Calculated properties

1. TiVSi2 [#65]: PET-MAD-S 1.6 (machine-learned potential) cell volume V (8 atoms) 108.7 Å³, volume per atom 13.58 Å³
2. ZrFe4Ge2 [#136]: r²SCAN (remark: doubtful) cell volume 198.7 Å³, number of atoms in the cell 14, volume per atom 14.19 Å³
3. zero-dimensional perovskite tetracesium lead hexabromide: r2SCAN-L unit cell volume (hexagonal axes, Z = 6) 2845 Å³, volume per atom 43.10 Å³
4. orthorhombic barium metasilicate: r²SCAN unit cell volume 321.8 Å³, number of formula units Z 4
5. HgCd7In16Br32 [#12]: HSEsol cell volume 3590 Å³, number of formula units Z 2
6. NaLiZnTe2 [#119]: r²SCAN unit cell volume (10 atoms) 266.7 Å³
7. Ni4RhGa5 [#123]: r²SCAN unit-cell volume (Z = 1) 122.6 Å³
8. kesterite copper zinc tin selenide: PBE+D3(BJ) unit cell volume 378.4 Å³, number of atoms in the cell 16